Computed values

- monoclinic strontium scandium phosphide Sr3ScP3 in P21/c, Zr_Sc, in the growth that favours it most: r2SCAN+rVV10 with HSE06 band edges formation energy with Fermi level at valence band top (charge +1) -0.93 eV, formation energy with Fermi level at valence band top (charge 0) 0.72 eV, formation energy with Fermi level at valence band top (charge -1) 3.06 eV
- BaSc2Te4 in Pnma, interstitial Sc, in the growth that favours it most: r2SCAN+rVV10 with HSE06 band edges (remark: further charges may be stable) formation energy with Fermi level at valence band top (charge +3) -0.20 eV, formation energy with Fermi level at valence band top (charge +2) 0.12 eV, formation energy with Fermi level at valence band top (charge +1) 0.97 eV
- monoclinic AsCd2Na3O6 in C2/m, Nd_Na, site 4g at 0 0.34 0, in the growth that favours it most: r2SCAN with HSE06 band edges formation energy with Fermi level at valence band top (charge +2) -3.26 eV, formation energy with Fermi level at valence band top (charge 0) 1.82 eV
- monoclinic ordered WSe0.5S1.5 in Pm, S_W, site 1b at 0.49 0.5 1.0, in the growth that favours it most: r2SCAN+rVV10 with HSE06 band edges formation energy with Fermi level at valence band top (charge +1) 4.37 eV, formation energy with Fermi level at valence band top (charge 0) 4.23 eV, formation energy with Fermi level at valence band top (charge -1) 5.00 eV, formation energy with Fermi level at valence band top (charge -2) 6.25 eV, formation energy with Fermi level at valence band top (charge -3) 8.26 eV
- LiTlHPO3 in C2, Cl on O's site, site 4c at 0.15 0.56 0.59, in equilibrium with the phases into which the crystal would decompose: r2SCAN+rVV10 with HSE06 band edges formation energy with Fermi level at valence band top (charge +1) -0.65 eV, formation energy with Fermi level at valence band top (charge 0) 2.81 eV, formation energy with Fermi level at valence band top (charge -1) 5.77 eV
- antiperovskite GeOSr3 in Pnma, Ge_O, in the growth that favours it most: r2SCAN+rVV10 with HSE06 band edges (remark: further charges may be stable) formation energy with Fermi level at valence band top (charge +3) 3.75 eV, formation energy with Fermi level at valence band top (charge +2) 3.24 eV, formation energy with Fermi level at valence band top (charge +1) 3.09 eV, formation energy with Fermi level at valence band top (charge 0) 3.55 eV, formation energy with Fermi level at valence band top (charge -1) 3.98 eV, formation energy with Fermi level at valence band top (charge -2) 4.68 eV
- TmAcWO6 in P312, Zr on Tm's site, in the growth that favours it most: r2SCAN with HSE06 band edges (remark: further charges may be stable) formation energy with Fermi level at valence band top (charge +1) -3.39 eV, formation energy with Fermi level at valence band top (charge 0) 0.22 eV, formation energy with Fermi level at valence band top (charge -1) 5.02 eV
- monoclinic aluminum selenide Al2Se3 in Cc, V_Al, site 4a at 0.16 0.4 0.49, in the growth that favours it most: r2SCAN with HSE06 band edges (remark: further charges may be stable) formation energy with Fermi level at valence band top (charge -3) 4.80 eV
- rhombohedral zinc titanium fluoride ZnTiF6 in R-3, Ti_i, in the growth that favours it most: r2SCAN with HSE06 band edges (remark: further charges may be stable) formation energy with Fermi level at valence band top (charge 0) 2.93 eV
- Au3NbTe4 in P-43m, Nb vacancy, in the growth that favours it most: r2SCAN+rVV10 with HSE06 band edges (remark: further charges may be stable) formation energy with Fermi level at valence band top (charge +1) 2.17 eV, formation energy with Fermi level at valence band top (charge 0) 2.52 eV, formation energy with Fermi level at valence band top (charge -1) 2.78 eV, formation energy with Fermi level at valence band top (charge -2) 3.35 eV, formation energy with Fermi level at valence band top (charge -3) 4.12 eV, formation energy with Fermi level at valence band top (charge -4) 5.30 eV
- monoclinic ordered CuGaSe1.5S0.5 in C2, V_S, in the growth that favours it most: r2SCAN with HSE06 band edges formation energy with Fermi level at valence band top (charge -1) 2.77 eV, formation energy with Fermi level at valence band top (charge -2) 4.26 eV
- tetragonal ordered BeSn0.5Ge0.5As2 in I-4, Li_Be, site 2c at 0 0.5 0.25, in the growth that favours it most: r2SCAN with HSE06 band edges formation energy with Fermi level at valence band top (charge 0) 0.99 eV, formation energy with Fermi level at valence band top (charge -1) 1.02 eV
- monoclinic indium gallium arsenide InGa2As3 in Cc, In_Ga, site 4a at 0.5 0.25 -0.0, in the growth that favours it most: r2SCAN+rVV10 with HSE06 band edges formation energy with Fermi level at valence band top (charge 0) 0.08 eV
- tetragonal ordered Sr0.5Ca0.5MgF4 in I-4, V_F, site 8g at 0.18 0.75 0.83, in the growth that favours it most: r2SCAN with HSE06 band edges (remark: From another starting structure this defect rearranged the whole cell, so a lower form exists, its energies are upper limits, and its levels may be wrong) formation energy with Fermi level at valence band top (charge +1) -6.44 eV, formation energy with Fermi level at valence band top (charge 0) 1.17 eV, formation energy with Fermi level at valence band top (charge -1) 8.79 eV
- CdI2-type NiO2, V_O, in equilibrium with the phases into which the crystal would decompose: r2SCAN+rVV10 with HSE06 band edges formation energy with Fermi level at valence band top (charge 0) 2.04 eV, formation energy with Fermi level at valence band top (charge -1) 3.82 eV, formation energy with Fermi level at valence band top (charge -2) 6.40 eV
- rhombohedral tin sulfide SnS2 in R-3m, Ga_Sn, site 6c at 0 0 0.44, in the growth that favours it most: r2SCAN+rVV10 with HSE06 band edges formation energy with Fermi level at valence band top (charge +1) 1.12 eV, formation energy with Fermi level at valence band top (charge 0) 1.54 eV, formation energy with Fermi level at valence band top (charge -1) 2.24 eV
- rhombohedral AsCa8I4P3 in R-3m, O_P, in the growth that favours it most: r2SCAN+rVV10 with HSE06 band edges (remark: further charges may be stable) formation energy with Fermi level at valence band top (charge +1) -0.34 eV
- cubic strontium yttrium oxide SrY2O4 in Fd-3m, V_Sr, in the growth that favours it most: r2SCAN with HSE06 band edges formation energy with Fermi level at valence band top (charge +4) 2.31 eV, formation energy with Fermi level at valence band top (charge +3) 2.68 eV, formation energy with Fermi level at valence band top (charge +1) 4.19 eV, formation energy with Fermi level at valence band top (charge -1) 5.75 eV, formation energy with Fermi level at valence band top (charge -2) 7.55 eV
- cubic diamond (C), As_i, in the growth that favours it most: r2SCAN with HSE06 band edges formation energy with Fermi level at valence band top (charge +2) 18.20 eV
- orthorhombic strontium magnesium germanide SrMgGe in Pnma, V_Sr, in the growth that favours it most: r2SCAN with HSE06 band edges formation energy with Fermi level at valence band top (charge 0) 1.50 eV, formation energy with Fermi level at valence band top (charge -1) 1.51 eV, formation energy with Fermi level at valence band top (charge -2) 1.54 eV
- monoclinic calcium bismuth oxide Ca2Bi2O5 in P21/c, V_O, site 4e at 0.31 0.68 0.94, in the growth that favours it most: r2SCAN with HSE06 band edges (remark: further charges may be stable; By its imaginary polar vibration the perfect crystal would distort at 0 K, and these numbers are for the undistorted form) formation energy with Fermi level at valence band top (charge +2) -2.49 eV, formation energy with Fermi level at valence band top (charge 0) 1.28 eV
- tetragonal copper magnesium gallium selenide CuMg2GaSe4 in I-42m, V_Cu, in the growth that favours it most: r2SCAN with HSE06 band edges formation energy with Fermi level at valence band top (charge 0) 1.00 eV, formation energy with Fermi level at valence band top (charge -1) 1.15 eV
- tetragonal ordered Mg0.5Hg0.25Cd0.25Se in I-42m, Li_Cd, in the growth that favours it most: r2SCAN+rVV10 with HSE06 band edges formation energy with Fermi level at valence band top (charge +1) 0.69 eV, formation energy with Fermi level at valence band top (charge 0) 1.00 eV, formation energy with Fermi level at valence band top (charge -1) 1.40 eV
- triclinic HO8P2RbZn2 in P-1, Cl_O, site 2i at 0.46 0.73 0.98, in the growth that favours it most: r2SCAN with HSE06 band edges formation energy with Fermi level at valence band top (charge +1) -0.98 eV, formation energy with Fermi level at valence band top (charge 0) 2.99 eV, formation energy with Fermi level at valence band top (charge -1) 6.33 eV